Simulation summary

- InGa2BSb3P (#8): DFT (r2SCAN) (remark: without LO-TO splitting) highest zone-center phonon 560 cm-1
- Ag3AuS2 (R32): DFT (r2SCAN) (remark: without LO-TO splitting) highest zone-center phonon 341 cm-1